{"compound": "(110)-oriented Al2AsBi surface", "space_group": "#122", "system": "6.4 Å thick", "method": "TPSS", "electron work function [eV]": 4.78}
{"compound": "MgIr2In4", "space_group": "R-3m", "method": "DFT (r2SCAN)", "5d-projected local density of states at the Fermi level per eV per iridium atom": 0.49, "5s-projected local density of states at the Fermi level per eV per indium atom": 0.063, "5p-projected local density of states at the Fermi level per eV per indium atom": 0.37}
{"compound": "NdPdBi", "space_group": "F-43m", "system": "at 300 K", "method": "r2SCAN+rVV10", "percentage ratio of third-order to harmonic forces under classical thermal sampling": 16, "percentage of the inverse lifetime of heat-carrying phonons due to four-phonon collisions": 9, "coherences' conductivity κ_C as a percentage of total lattice thermal conductivity": 1}
{"compound": "lithium gallate", "space_group": "#33", "method": "DFT (r2SCAN)", "formation energy per atom [eV per atom]": -2.21}
{"compound": "Na4SrAs2", "space_group": "#166", "method": "hybrid DFT (HSE06)", "calculated lowest direct bandgap [eV]": 1.113}
{"compound": "(001)-oriented copper tantalum telluride surface", "space_group": "#120", "method": "DFT (r2SCAN)", "E_surf [J/m2]": 0.05}
{"compound": "Au4InSb", "space_group": "#8", "method": "DFT (r2SCAN)", "L*": 86, "CIE a*": 2, "CIELAB b*": -1, "C*": 2}
{"compound": "BiCd4O(BO3)3", "space_group": "#8", "method": "r2SCAN shifted to the HSE06 gap", "long-wavelength refractive index": 1.96, "electronic part of the relative permittivity (ε_el)": 3.83, "optical constant n at 589 nm": 2.00, "long-wavelength Δn": 0.046, "birefringence value (Δn) at λ = 589 nm": 0.052, "Abbe number (ν_d)": 27}
{"compound": "Tl2YNpSe4", "space_group": "#10", "method": "r2SCAN+rVV10", "conduction-band density-of-states effective mass [m₀]": 1.8, "effective conduction band density of states (300 K) [cm^-3]": 5.8e+19, "energy offset of the next same-spin conduction band [eV]": 0.01, "hole mass [m₀]": 0.79, "hole density-of-states effective mass [m₀]": 3.6, "N_v at 300 K [cm^-3]": 1.7e+20}
{"compound": "(112)-oriented IrAl4Ge surface", "space_group": "#141", "system": "Al termination above Al and IrGe", "method": "DFT (r2SCAN)", "shift of the outer Al atoms toward the vacuum, relative to the slab midplane [Å]": -0.20}
{"compound": "CoRhPt6", "space_group": "P4/mmm", "method": "DFT (r2SCAN)", "unsigned on-site spin magnetic moment (Co, w/ SOC) [μ_B]": 2.27, "unsigned on-site spin magnetic moment (Rh, w/ SOC) [μ_B]": 0.63, "unsigned on-site spin magnetic moment (Pt, w/ SOC) [μ_B]": 0.32, "net spin magnetisation including spin-orbit coupling [μB per formula unit]": 4.63}
{"compound": "Fr2LiCeI6", "space_group": "#225", "method": "r2SCAN+U", "magnetization [T]": 0.025}
{"compound": "Pt3Cu2ZnH2", "space_group": "#164", "method": "DFT (r2SCAN)", "volume per atom [Å³/atom]": 11.2}
{"compound": "C11H15Cl2NO2", "space_group": "#4", "method": "r2SCAN+rVV10", "formation energy per atom [eV per atom]": -0.32}
{"compound": "Ca3Pd8Pt", "space_group": "#166", "method": "DFT (r2SCAN)", "avg. Bader vol. (Ca) [Å^3]": 13.4, "avg. Bader vol. (Pd) [Å^3]": 19.5, "avg. Bader vol. (Pt) [Å^3]": 22.9}
{"compound": "Rb3Gd(PO4)2", "space_group": "#164", "method": "DFT (r2SCAN)", "energy above the ground-state hull [meV per atom]": 0.0, "cohesive energy E_c [eV per atom]": 5.32, "theoretical density [g/cc]": 4.33}